With DD-r2SCANH, we obtain for trigonal SrMgS$_{2}$O$_{8}$ (space group P-3m1) (lattice fixed to that of CaMgS$_{2}$O$_{8}$) a computed lowest direct bandgap of 10.59 eV.
Calculations on tetragonal BeZnSi$_{2}$As$_{4}$ (space group I-42m) with GGA-PBEsol yield a computed lowest direct bandgap of 0.630 eV.